First-principles data

| crystal | space group | case | functional | remark | result | observed |
|---|---|---|---|---|---|---|
| Fr2NbOF5 | I4mm | - | DFT (r2SCAN) | - | hull distance 0.0 meV/atom; calculated density 5.22 g/cc; formation energy per atom including spin-orbit coupling -3.220 eV atom⁻¹ | - |
| HfZr2Ni4Bi2Sb2 | I-42m | at 600 K | DFT (r2SCAN) | - | phononic part of the thermal conductivity for heat flow along the crystallographic a axis 3.3 W/mK; b-axis lattice thermal conductivity 3.3 W/mK; κ_L,c 3.3 W/mK | - |
| FeB4 | Pnnm | - | DFT (r2SCAN) | - | calculated density 4.63 g/cc; decomposition energy ΔE_d (compound minus competing phases) 14 meV/atom; E_coh 5.98 eV atom⁻¹; DOS(E_F) 0.29 per eV per atom | - |
| Mn₄Co₈GaSi₃ | R3̄m | - | DFT (r2SCAN) | - | zz component of the Ga electric-field-gradient tensor in its principal axis system 0.70 ×10²¹ V/m²; EFG asymmetry parameter η at the Ga site 0.00; absolute value of eQV_zz/h at the gallium nucleus 2.90 MHz; highest ν_NQR(Ga) 1.45 MHz | - |
| hafnium trisulfide | Cmcm | - | r²SCAN+rVV10 | - | effective mass of electrons 0.65 m_e | - |
| (011)-oriented farringtonite trimagnesium phosphate surface | P2₁/c | - | DFT (r2SCAN) | - | surface energy 0.76 J/m² | - |
| ordered TaPdAl₀.₅In₀.₅ | P4̄m2 | - | hybrid DFT (HSE06) | - | calculated density 10.53 g/cc; average nearest-neighbor distance 2.624 Å; cell length a 4.305 Å; lattice parameter c 6.097 Å; ⟨d_NN⟩ (Pd site, 8-fold coordination) 2.638 Å | - |
| K3NaNp2Se6 | C2/m | - | r²SCAN+rVV10 shifted to the HSE06 gap | - | theoretical optical absorption onset relative to E_g 0.13 eV; energy at which direct absorption first reaches 10 per micrometre 2.98 eV; direct absorption coefficient at 589 nm 0.00 per μm; photovoltaic efficiency limit of a 0.5 μm film from direct optical transitions 13.1 % | - |
| D019 titanium trialuminide | - | - | DFT (r2SCAN) | - | unscreened Drude plasma energy 4.47 eV; lowest plasmon energy ħω_pl 16.83 eV; solar-weighted absorptance of an optically thick sample 44 %; fraction of daylight transmitted by a 10-nm-thick film 21 %; spectral width of the hyperbolic regime 0.00 eV; mean interband ε″ (800–2500 nm) 31 | - |
| Y₂W₂C₃ | C2/m | - | DFT (r2SCAN) | - | theoretical band-gap energy 0.00 eV | - |
| boron phosphorus silicon oxide glass (P/(B+P+Si) = 0.26, Si/(B+P+Si) = 0.21) | - | - | r²SCAN+rVV10 | a learned potential made the glass | Cahill minimum lattice thermal conductivity at room temperature 0.98 W/mK; Cahill-Pohl minimum thermal conductivity at high temperature 1.1 W/mK; longitudinal sound velocity v_l 4.98 km s⁻¹; S-wave velocity 2.93 km s⁻¹ | - |
| (110)-oriented Ti₄RuAg surface | P4/mmm | film thickness 4.2 Å | r²SCAN+D3(BJ)-ATM | - | surface energy 2.29 J/m² | - |
| Ta₂AuAl₃ | P6₃/mmc | - | DFT (r2SCAN) | - | electronic density of states N(E_F) with SO coupling 0.20 per eV per atom | - |
| scheelite-type LiErF₄ | - | - | DFT (r2SCAN) | - | mean atoms-in-molecules (AIM) charge on Li 0.92 e; mean atoms-in-molecules (AIM) charge on Er 2.38 e; mean atoms-in-molecules (AIM) charge on F -0.82 e | - |
| Ca₂Zn₃Al₄Sn | P4̄m2 | - | DFT (r2SCAN) | - | unscreened Drude plasma energy 4.67 eV; lowest unscreened intraband plasma energy over electric-field directions 2.07 eV; lowest plasmon energy ħω_pl 13.10 eV; solar-weighted absorptance of an optically thick sample 39 %; fraction of daylight transmitted by a 10-nm-thick film 13 %; spectral width of the hyperbolic regime 0.14 eV | - |
| GeIrS₄ | C2/m | - | r²SCAN+rVV10 | - | single-crystal elastic constant C44 66.2 GPa; single-crystal elastic constant C55 10.6 GPa; single-crystal elastic constant C66 3.9 GPa; single-crystal elastic constant C15 3.3 GPa; single-crystal elastic constant C25 -14.8 GPa; single-crystal elastic constant C35 -23.3 GPa | - |
| (110)-oriented ordered Ge₀.₅Si₀.₅S₂ surface | I4̄ | outermost layer half a layer of Ge, subsurface S | DFT (r2SCAN) | - | energy of filled surface states above the top of the valence band 0.58 eV; onset of empty surface states below the bulk CB edge 0.12 eV; scalar surface stress ½ Tr f (positive if tensile) 1.0 N/m | - |
| La₄Mg₅Co₂ | P2/m | - | DFT (r2SCAN) | - | bulk modulus B_0 37 GPa | - |
| amorphous HfAl2O5 | - | Mg on Hf's site, mean over sites | hybrid DFT (HSE06) | this method missed its lab check; a learned potential made the glass | vertical trap level above the valence band edge for q = -1 → -2 3.56 eV; vertical transition level (-1 → -2), depth below the conduction band minimum 2.21 eV | - |
| (100)-oriented Cr₃Pt surface | Pm3̄n | outermost layer Cr₂Pt, subsurface Cr | DFT (r2SCAN) | - | workfunction 4.57 eV | - |
| trigonal thulium trihydride | - | hole transport | r²SCAN + spin-orbit coupling | The undoped crystal's own electrons and holes change the coefficient by 10 μV/K or more up to 10¹⁹ per cm³ at 300 K, up to 10²⁰ at 600 K and up to 10²⁰ at 900 K, and the second set's often at heavier doping and lower temperature too. Those values hang on the gap, and on giving electrons and holes the same relaxation time. r2SCAN can close a real gap. In the DFT code and without spin-orbit coupling, HSE06 gives these bands a gap of 0.12 eV | thermoelectric power at 900 K and a carrier density of 1e+18 cm⁻³ 10 uV/K; thermoelectric power at 900 K and a carrier density of 1e+19 cm⁻³ 19 uV/K; thermoelectric power at 900 K and a carrier density of 1e+20 cm⁻³ 79 uV/K | - |
| YInTe₂ | C2/m | - | r²SCAN+rVV10 | - | single-crystal elastic constant C11 38.5 GPa; single-crystal elastic constant C12 13.8 GPa; single-crystal elastic constant C13 21.8 GPa; single-crystal elastic constant C22 53.2 GPa; single-crystal elastic constant C23 16.9 GPa; single-crystal elastic constant C33 59.1 GPa | - |
| Fe₂Co₂Ge | R3̄m | - | DFT (r2SCAN) | - | shear modulus of elasticity 103 GPa; elastic modulus 263 GPa | - |
| Cu₂ZnSiTeS₃ | Cm | hole transport | r²SCAN + spin-orbit coupling | The undoped crystal's own electrons and holes change the coefficient by 10 μV/K or more up to 10¹⁸ per cm³ at 900 K, and the second set's often at heavier doping and lower temperature too. Those values hang on the gap, and on giving electrons and holes the same relaxation time. r2SCAN usually makes a gap too narrow. HSE06 gives these bands a gap of 1.84 eV | thermoelectric power at room temperature and a carrier density of 1e+18 cm⁻³ 626 uV/K; thermoelectric power at room temperature and a carrier density of 1e+19 cm⁻³ 428 uV/K; thermoelectric power at room temperature and a carrier density of 1e+20 cm⁻³ 235 uV/K; thermoelectric power at room temperature and a carrier density of 1e+21 cm⁻³ 67 uV/K | - |
| (101)-oriented ScZr₂N₃ surface | Pnma | - | DFT (r2SCAN) | - | surface energy 1.87 J/m² | - |
| A15 Nb₃Pt | - | - | r²SCAN-L | - | theoretical band-gap energy 0.00 eV | band gap 0 eV (A15, a metal, no gap) |
| Y₂PdGe | Amm2 | - | DFT (r2SCAN) | - | mean interband ε″ (800–2500 nm) 27 | - |
| (010)-oriented TaWO₄ surface | Cmmm | outermost layer O, subsurface TaWO₂ | r²SCAN+U | - | scalar surface stress ½ Tr f (positive if tensile) 0.6 N/m | - |
| high-temperature barium germanate | - | - | hybrid DFT (HSE06) | - | theoretical band-gap energy 5.49 eV | - |
| fcc Co(100)/tetragonal ZnP₂(001) stack | - | - | r²SCAN+rVV10 | - | shortest nearest-neighbour distance across the interface 2.23 Å; interface dipole 0.31 eV | - |
| NH₄FeBr₃ | P1 | - | r²SCAN+U+rVV10 | - | single-crystal elastic constant C45 0.4 GPa; single-crystal elastic constant C46 0.6 GPa; single-crystal elastic constant C56 0.6 GPa | - |
| CoIr₃Sb₄Te₄ | R3 | (0001)-plane biaxial strain: +1.2% | PET-OMat-S (machine-learned potential) | - | minimum optical phonon frequency ω_min at the Γ point (imaginary modes negative) 84.94 1/cm | - |